Co2TiY2 (Immm) by r²SCAN + spin-orbit coupling => magnetic anisotropy energy density 0.080 MJ/m³, magnetocrystalline anisotropy (MCA) 0.016 meV per magnetic atom